First-principles data

| Formula | Space group | System | Method | Result |
|---|---|---|---|---|
| ZnPdTeO6 | P-31c | hole-type charge carriers | r2SCAN + SOC | Seebeck coefficient S at T = 600 K and doping concentration 1e+18 cm⁻³ 829 uV/K; Seebeck coefficient S at T = 600 K and doping concentration 1e+19 cm⁻³ 631 uV/K; Seebeck coefficient S at T = 600 K and doping concentration 1e+20 cm⁻³ 432 uV/K; Seebeck coefficient S at T = 600 K and doping concentration 1e+21 cm⁻³ 232 uV/K |
| BiCuSCl2 | Cmcm | electrons | HSE06 + SOC | Seebeck coefficient S at T = 600 K and doping concentration 1e+18 cm⁻³ -610 uV/K; Seebeck coefficient S at T = 600 K and doping concentration 1e+19 cm⁻³ -412 uV/K; Seebeck coefficient S at T = 600 K and doping concentration 1e+20 cm⁻³ -221 uV/K; Seebeck coefficient S at T = 600 K and doping concentration 1e+21 cm⁻³ -64 uV/K |
| PbSb2Te4 | R-3m | electrons | HSE06 + SOC | Seebeck coefficient S at T = 600 K and doping concentration 1e+18 cm⁻³ -97 uV/K; Seebeck coefficient S at T = 600 K and doping concentration 1e+19 cm⁻³ -172 uV/K; Seebeck coefficient S at T = 600 K and doping concentration 1e+20 cm⁻³ -87 uV/K |
| Na3As-type Na3P | - | hole-type charge carriers | HSE06 + SOC | Seebeck coefficient S at T = 600 K and doping concentration 1e+18 cm⁻³ 766 uV/K; Seebeck coefficient S at T = 600 K and doping concentration 1e+19 cm⁻³ 568 uV/K; Seebeck coefficient S at T = 600 K and doping concentration 1e+20 cm⁻³ 370 uV/K; Seebeck coefficient S at T = 600 K and doping concentration 1e+21 cm⁻³ 183 uV/K |